First-principles data

NiSc2Se5 [P1]
functional: r2SCAN+rVV10
magnetic moment: 0.00 μB per formula unit

orthorhombic cesium lithium iron oxide (Cs2Li3FeO4) [Ibam]
functional: DFT-r2SCAN
remark: other calculations of this phase find no net moment
net moment per formula unit: 5.0 μB

orthorhombic CuSiO3 [Pmma]
functional: r2SCAN+rVV10
net moment: 0.00 μB/formula unit

monoclinic bismuth indium telluride (Bi2In4Te9) [P2_1/m]
functional: HSE06+D3
magnetic moment: 0.00 μB/formula unit

hexagonal cesium potassium lutetium oxide (CsK2Lu3O6) [P6_3/mmc]
functional: DFT-HSE06
magnetic moment: 0.00 μB/formula unit

Ba2SiS4 [Pnma]
functional: r2SCAN+rVV10
magnetic moment: 0.00 μB/formula unit

rhombohedral rubidium samarium titanium selenide (Rb2SmTiSe4) [R-3m]
functional: r2SCAN+rVV10
remark: 4f moments left out
net moment: 0.00 μB/formula unit

orthorhombic VOCl [Pmmn]
functional: DFT-PBE
remark: in its own antiferromagnetic order
total spin moment: 0.00 μB/formula unit

monoclinic nickel manganese oxide (Ni2Mn3O8) [C2/m]
functional: r2SCAN+U
total magnetic moment per formula unit: 5.00 μB

orthorhombic Sc3BO6 [Pnma]
functional: r2SCANh
total spin moment: 0.00 μB/formula unit

orthorhombic Na3POS3 [Cmc2_1]
functional: r2SCAN+rVV10
total spin moment: 0.00 μB/formula unit

monoclinic cadmium thallium bismuth arsenide (Cd4TlBiAs4) [P2/m]
functional: r2SCAN+rVV10
net magnetic moment: 0.00 μB per formula unit

triclinic bismuth copper iridium oxide (Bi2CuIrO6) [P-1]
functional: r2SCAN+U
net moment: 0.09 μB/formula unit

monoclinic PbCO3 [P2_1/m]
functional: r2SCAN+rVV10
magnetic moment per formula unit: 0.00 μB

orthorhombic V3Pd22In7 intermetallic [Fmmm]
functional: DFT-r2SCAN
net moment per formula unit: 0.31 μB

V2TiReS8 [Pmm2]
functional: rVV10
remark: another spin order may be lower
net moment per formula unit: 1.16 μB